AcLa3H8 in Pm-3m; r2SCAN; unscreened plasma energy of free electrons: 3.92 eV; lowest plasmon: 1.35 eV; width of clear window above plasmon: 0.23 eV; sunlight absorbed by an opaque piece: 59 %; daylight through a 10 nm film: 56 %; mean interband ε2 from 800 to 2500 nm: 0.11
Pd3Y2Ca2 in R-3m; r2SCAN; unscreened plasma energy of free electrons: 3.44 eV; least unscreened plasma energy over polarisations: 2.90 eV; lowest plasmon: 10.78 eV; plasmonic quality −ε1/ε2 at 633 nm: 0.64; sunlight absorbed by an opaque piece: 39 %; daylight through a 10 nm film: 44 %
Mg3Gd in Fm-3m; r2SCAN; unscreened plasma energy of free electrons: 3.02 eV; lowest plasmon: 11.25 eV; plasmonic quality −ε1/ε2 at 633 nm: 0.17; sunlight absorbed by an opaque piece: 41 %; daylight through a 10 nm film: 24 %; mean interband ε2 from 800 to 2500 nm: 34
Zn4AuPt2 in Cmmm; r2SCAN; unscreened plasma energy of free electrons: 5.89 eV; least unscreened plasma energy over polarisations: 3.91 eV; lowest plasmon: 12.40 eV; plasmonic quality −ε1/ε2 at 633 nm: 0.56; sunlight absorbed by an opaque piece: 35 %
Mg8Pd2Bi in C2/m; r2SCAN; unscreened plasma energy of free electrons: 4.80 eV; least unscreened plasma energy over polarisations: 4.34 eV; lowest plasmon: 11.65 eV; plasmonic quality −ε1/ε2 at 633 nm: 0.74; sunlight absorbed by an opaque piece: 28 %; daylight through a 10 nm film: 23 %
InAg2Sr4 in R-3m; r2SCAN; unscreened plasma energy of free electrons: 2.64 eV; lowest plasmon: 7.10 eV; plasmonic quality −ε1/ε2 at 633 nm: 1.3; sunlight absorbed by an opaque piece: 38 %; daylight through a 10 nm film: 55 %; width of hyperbolic range: 0.00 eV
InPd3Ca2 in R-3m; r2SCAN; unscreened plasma energy of free electrons: 4.48 eV; least unscreened plasma energy over polarisations: 3.91 eV; lowest plasmon: 8.56 eV; plasmonic quality −ε1/ε2 at 633 nm: 0.92; sunlight absorbed by an opaque piece: 35 %; daylight through a 10 nm film: 39 %
Zr5Sb in Cmmm; r2SCAN; unscreened plasma energy of free electrons: 2.99 eV; least unscreened plasma energy over polarisations: 2.71 eV; lowest plasmon: 16.57 eV; sunlight absorbed by an opaque piece: 40 %; daylight through a 10 nm film: 22 %; width of hyperbolic range: 0.00 eV
Ni9CeSi4 in I4/mcm; r2SCAN; unscreened plasma energy of free electrons: 2.35 eV; least unscreened plasma energy over polarisations: 1.98 eV; lowest plasmon: 17.57 eV; plasmonic quality −ε1/ε2 at 633 nm: 0.21; sunlight absorbed by an opaque piece: 39 %; daylight through a 10 nm film: 31 %
InMoTi2 in P4/mmm; r2SCAN; unscreened plasma energy of free electrons: 3.72 eV; least unscreened plasma energy over polarisations: 3.48 eV; lowest plasmon: 14.38 eV; sunlight absorbed by an opaque piece: 46 %; daylight through a 10 nm film: 16 %; width of hyperbolic range: 0.00 eV
V6C2N in P-3m1; r2SCAN; unscreened plasma energy of free electrons: 2.08 eV; least unscreened plasma energy over polarisations: 1.81 eV; lowest plasmon: 13.37 eV; sunlight absorbed by an opaque piece: 40 %; daylight through a 10 nm film: 17 %; width of hyperbolic range: 0.00 eV
ZnHf4C2 in Cmcm; r2SCAN; unscreened plasma energy of free electrons: 3.37 eV; least unscreened plasma energy over polarisations: 2.32 eV; lowest plasmon: 18.79 eV; sunlight absorbed by an opaque piece: 51 %; daylight through a 10 nm film: 38 %; width of hyperbolic range: 0.00 eV
RhPtS4 in C2/m; r2SCAN+rVV10; unscreened plasma energy of free electrons: 3.58 eV; least unscreened plasma energy over polarisations: 2.77 eV; lowest plasmon: 22.35 eV; sunlight absorbed by an opaque piece: 54 %; daylight through a 10 nm film: 28 %; width of hyperbolic range: 0.00 eV
GaZn3Cu3 in Cmmm; r2SCAN; unscreened plasma energy of free electrons: 7.73 eV; least unscreened plasma energy over polarisations: 7.57 eV; lowest plasmon: 13.90 eV; plasmonic quality −ε1/ε2 at 633 nm: 1.7; sunlight absorbed by an opaque piece: 20 %; daylight through a 10 nm film: 37 %
Ag2PdLa8 in C2/m; r2SCAN; unscreened plasma energy of free electrons: 2.32 eV; least unscreened plasma energy over polarisations: 2.09 eV; lowest plasmon: 11.00 eV; plasmonic quality −ε1/ε2 at 633 nm: 0.62; sunlight absorbed by an opaque piece: 34 %; daylight through a 10 nm film: 25 %
EuCsS2 in P6_3/mmc; r2SCAN+rVV10; unscreened plasma energy of free electrons: 1.15 eV; least unscreened plasma energy over polarisations: 0.37 eV; lowest plasmon: 9.03 eV; sunlight absorbed by an opaque piece: 84 %; daylight through a 10 nm film: 85 %; width of hyperbolic range: 0.13 eV
Tc4U2La3 in C2/m; r2SCAN; unscreened plasma energy of free electrons: 2.05 eV; least unscreened plasma energy over polarisations: 1.71 eV; lowest plasmon: 14.67 eV; plasmonic quality −ε1/ε2 at 633 nm: 0.04; sunlight absorbed by an opaque piece: 40 %; daylight through a 10 nm film: 18 %
Au2Pd5Ta in I4/mmm; r2SCAN; unscreened plasma energy of free electrons: 3.85 eV; least unscreened plasma energy over polarisations: 3.67 eV; plasmonic quality −ε1/ε2 at 633 nm: 0.05; sunlight absorbed by an opaque piece: 39 %; daylight through a 10 nm film: 13 %; width of hyperbolic range: 0.00 eV
Sn2GaMgBa in I-4m2; r2SCAN; unscreened plasma energy of free electrons: 3.90 eV; least unscreened plasma energy over polarisations: 3.21 eV; lowest plasmon: 11.52 eV; sunlight absorbed by an opaque piece: 45 %; daylight through a 10 nm film: 18 %; width of hyperbolic range: 0.00 eV
rock-salt ScSb in Fm-3m; r2SCAN+rVV10; unscreened plasma energy of free electrons: 2.72 eV; lowest plasmon: 15.69 eV; sunlight absorbed by an opaque piece: 55 %; daylight through a 10 nm film: 29 %; mean interband ε2 from 800 to 2500 nm: 12
TbPdSb in P63/mmc; r2SCAN; unscreened plasma energy of free electrons: 1.90 eV; least unscreened plasma energy over polarisations: 1.27 eV; lowest plasmon: 14.87 eV; sunlight absorbed by an opaque piece: 51 %; daylight through a 10 nm film: 25 %; width of hyperbolic range: 0.09 eV
Cu2Pd3B in Cmmm; r2SCAN; unscreened plasma energy of free electrons: 5.57 eV; least unscreened plasma energy over polarisations: 5.40 eV; plasmonic quality −ε1/ε2 at 633 nm: 0.47; sunlight absorbed by an opaque piece: 36 %; daylight through a 10 nm film: 28 %; width of hyperbolic range: 0.00 eV
AgSnGeS4 in Imma; r2SCAN; unscreened plasma energy of free electrons: 2.24 eV; least unscreened plasma energy over polarisations: 2.07 eV; lowest plasmon: 16.86 eV; sunlight absorbed by an opaque piece: 74 %; daylight through a 10 nm film: 61 %; width of hyperbolic range: 0.00 eV
Al7Mg2Sr3 in R-3m; r2SCAN; unscreened plasma energy of free electrons: 4.61 eV; least unscreened plasma energy over polarisations: 3.85 eV; lowest plasmon: 12.36 eV; plasmonic quality −ε1/ε2 at 633 nm: 0.29; sunlight absorbed by an opaque piece: 34 %; daylight through a 10 nm film: 19 %
GaIrTi4 in C2/m; r2SCAN; unscreened plasma energy of free electrons: 3.31 eV; least unscreened plasma energy over polarisations: 2.42 eV; lowest plasmon: 15.64 eV; sunlight absorbed by an opaque piece: 42 %; daylight through a 10 nm film: 17 %; width of hyperbolic range: 0.00 eV
Pd4SrSi2 in P4_2/mnm; r2SCAN; unscreened plasma energy of free electrons: 4.30 eV; least unscreened plasma energy over polarisations: 3.77 eV; lowest plasmon: 14.19 eV; plasmonic quality −ε1/ε2 at 633 nm: 0.64; sunlight absorbed by an opaque piece: 37 %; daylight through a 10 nm film: 33 %
Ga4Rh2Y3 in C2/m; r2SCAN; unscreened plasma energy of free electrons: 3.81 eV; least unscreened plasma energy over polarisations: 2.79 eV; lowest plasmon: 14.32 eV; plasmonic quality −ε1/ε2 at 633 nm: 0.33; sunlight absorbed by an opaque piece: 39 %; daylight through a 10 nm film: 30 %
Nd3Pt2 in R-3; r2SCAN; unscreened plasma energy of free electrons: 2.07 eV; least unscreened plasma energy over polarisations: 2.01 eV; lowest plasmon: 11.61 eV; plasmonic quality −ε1/ε2 at 633 nm: 0.35; sunlight absorbed by an opaque piece: 41 %; daylight through a 10 nm film: 31 %
Sc5AgIn4 in P4/mmm; r2SCAN; unscreened plasma energy of free electrons: 3.31 eV; least unscreened plasma energy over polarisations: 2.79 eV; lowest plasmon: 12.52 eV; sunlight absorbed by an opaque piece: 45 %; daylight through a 10 nm film: 27 %; width of hyperbolic range: 0.00 eV
Rh4Pd3SrO12 in Im-3; r2SCAN; unscreened plasma energy of free electrons: 1.57 eV; sunlight absorbed by an opaque piece: 65 %; daylight through a 10 nm film: 44 %; mean interband ε2 from 800 to 2500 nm: 7.4
Bi3La8SbTe4 in R-3m; r2SCAN+rVV10; unscreened plasma energy of free electrons: 3.64 eV; least unscreened plasma energy over polarisations: 3.57 eV; lowest plasmon: 1.18 eV; width of clear window above plasmon: 0.21 eV; sunlight absorbed by an opaque piece: 62 %; daylight through a 10 nm film: 48 %
AlZn6Cu2 in C2/m; r2SCAN; unscreened plasma energy of free electrons: 8.35 eV; least unscreened plasma energy over polarisations: 7.62 eV; lowest plasmon: 13.03 eV; plasmonic quality −ε1/ε2 at 633 nm: 1.5; sunlight absorbed by an opaque piece: 17 %; daylight through a 10 nm film: 17 %